CoCa2O3 (C2/m) was studied in HSE06 (remark: not the ground state), where its maximum spin magnetic moment on a single atom equals 2.690 μB. Within PET-OMat-S (machine-learned potential), Mo2WSi3C6 (P3m1) is found to have a ΔH_f of 0.15 eV/atom. In the lab, Fe on GaAs shows a Schottky barrier for electrons of 0.81 eV (single crystal, (100) face, n-type, capacitance-voltage) and a Schottky barrier for holes of 0.6 eV (p-type, I-V). Within r2SCAN+rVV10 with HSE06 band edges, an Im-3m Fe(110)/F-43m GaAs(110) Schottky contact (remark: this method failed a lab check: a barrier's change between two metals on one substrate) is found to have an electron Schottky barrier of 0.542 eV and a hole Schottky barrier of 0.764 eV. Within r2SCAN, SrH2BrF8 (P-1) is found to have a hole effective mass at 8° from [101] of 44 m₀. Pt2MgBa2 (Immm) was studied in r2SCAN, where its unscreened Drude ħω_p equals 4.03 eV, its smallest principal Drude plasma energy ħω_p equals 3.23 eV, its lowest bulk plasmon energy equals 8.06 eV, its −ε_1/ε_2 at 633 nm equals 0.30, its total solar absorptance of an opaque surface equals 49 % and its luminous transmittance of a 10 nm thick film equals 45 %. CoMgC (P42/mmc) was studied in r2SCAN, where its ΔH_f equals 0.30 eV/atom. Zn3Rh4Si (I4/mmm) was studied in r2SCAN, where its real dielectric function ε_1(633 nm) equals 2.0 and its imaginary permittivity ε″ at 633 nm equals 16. La2NH3 (C2/m) was studied in r2SCAN, where its average electron effective mass equals 1.00 m₀. Within r2SCAN+rVV10, K2NaInI4 (P2/m) is found to have a V/N of 40.2 Å^3/atom. Within r2SCAN+rVV10, PuKFr2Br6 (Fm-3m) is found to have an E_above_hull of 12 meV atom⁻¹, a calculated density of 4.88 g/cc and a SOC-corrected formation energy of -1.979 eV/atom. lithium niobate-type zinc metagermanate was studied in LAK, where its V/N equals 9.7 Å^3/atom. Within r2SCAN + spin-orbit coupling, free holes in GaBa2GeN (P21/m) (remark: The undoped crystal's own electrons and holes change the coefficient by 10 μV/K or more up to 10¹⁹ per cm³ at 300 K, up to 10²⁰ at 600 K and up to 10²⁰ at 900 K, and the second set's often at heavier doping and lower temperature too. Those values hang on the gap, and on giving electrons and holes the same relaxation time. r2SCAN usually makes a gap too narrow. HSE06 gives these bands a gap of 0.37 eV) is found to have a Seebeck coefficient S at T = 600 K and doping concentration 1e+18 cm⁻³ of 84 μV/K, a Seebeck coefficient S at T = 600 K and doping concentration 1e+19 cm⁻³ of 121 μV/K, a Seebeck coefficient S at T = 600 K and doping concentration 1e+20 cm⁻³ of 155 μV/K and a Seebeck coefficient S at T = 600 K and doping concentration 1e+21 cm⁻³ of 51 μV/K. Y2Mn12GaGe11 (P6mm) was studied in r2SCAN, where its site-resolved magnetic moment (Ga) equals -0.08 μB. Pt3MnCa2Si4 (P-4m2) was studied in r2SCAN, where its magnitude of e²qQ/h at the Mn site equals 10.1 MHz and its Mn NQR frequency ν_NQR (highest line) equals 3.01 MHz. Within G0W0+BSE, GeCl2F2 (Fdd2) is found to have a lowest direct exciton binding energy of 2.636 eV, a lowest bright exciton energy of 6.748 eV and a refractive index n at 589 nm with electron-hole interaction of 1.527. Within r2SCAN+rVV10, the (100) surface plane of Y5Ge2Sb2 (Cmce) is found to have a surface energy σ of 0.89 J/m2. stannite copper cadmium germanium sulfide was studied in r2SCAN + spin-orbit coupling (remark: The undoped crystal's own electrons and holes change the coefficient by 10 μV/K or more up to 10¹⁹ per cm³ at 900 K, and the second set's often at heavier doping and lower temperature too. Those values hang on the gap, and on giving electrons and holes the same relaxation time. r2SCAN usually makes a gap too narrow. HSE06 gives these bands a gap of 1.60 eV), where its σ/τ at zero doping and T = 600 K equals 0.0042 ×10¹⁸ per Ω m s and its σ/τ at zero doping and T = 900 K equals 0.088 ×10¹⁸ per Ω m s. NpNaCsTe3 (P21/m) was studied in r2SCAN+rVV10 shifted to the HSE06 gap, where its calculated optical absorption onset relative to E_g equals 0.09 eV. SnSe5 (C2/m) was studied in r2SCAN + spin-orbit coupling (remark: The undoped crystal's own electrons and holes change the coefficient by 10 μV/K or more up to 10¹⁸ per cm³ at 600 K and up to 10¹⁹ at 900 K, and the second set's often at heavier doping and lower temperature too. Those values, of which some even have their sign reversed, hang on the gap, and on giving electrons and holes the same relaxation time. r2SCAN usually makes a gap too narrow. HSE06 gives these bands a gap of 0.76 eV), where its undoped electrical conductivity over relaxation time along the third principal axis at room temperature equals 0.00010 ×10¹⁸ per Ω m s, its undoped electrical conductivity over relaxation time along the third principal axis at 600 K equals 0.042 ×10¹⁸ per Ω m s and its undoped electrical conductivity over relaxation time along the third principal axis at 900 K equals 0.40 ×10¹⁸ per Ω m s. Fm-3m Al(100)/P21/m ZrSe3(001) was studied in r2SCAN+rVV10, where its closest atomic contact across the interface equals 2.58 Å and its interface dipole Δ equals -0.620 eV. An oxygen-for-arsenic substitution in WZ aluminum arsenide was studied in r2SCAN with HSE06 band edges, where its zero-phonon energy for hole capture at a centre of charge 0 equals 1.31 eV, its lattice relaxation energy for hole capture by the 0 charge state equals 0.48 eV, its average phonon energy for hole capture in charge state 0 equals 31 meV, its HR factor S, lower limit (h⁺ capture, charge state 0) equals 15.3, its classical nonradiative hole-trapping barrier (defect charge 0 before capture) equals 0.36 eV and its emission peak energy for radiative hole capture in charge state 0 equals 0.83 eV. amorphous Si50B32Y18 oxynitride with 47% N was studied in r2SCAN (remark: a learned potential made the glass), where its ε(0) equals 8.45. Within G0W0 from r2SCAN, NaAsTe2 (C2) is found to have a G₀W₀ onset energy for fast impact ionization by hot electrons of 3.42 eV, a calculated G0W0 quasiparticle gap used in the ionisation rate calculation of 1.06 eV, a G0W0 onset energy for rapid impact ionization by hot holes of 2.6 eV and a G0W0 electron lifetime at 15 eV above the CBM of 0.48 fs. Pb2AsI (R-3m) was studied in r2SCAN+rVV10, where its σ_abs/V for a small spherical nanoparticle in water at λ = 400–700 nm equals 5.7 μm²/μm³ and its σ_abs/V for a small spherical nanoparticle in water at λ = 700–1350 nm equals 1.3 μm²/μm³.